Simulation summary

Within r2SCAN+rVV10, Te2SO3 [P1] is found to have a volume of the conventional unit cell of 1194 Å³, a number of atoms in the cell of 60 and a volume per atom of 19.90 Å³.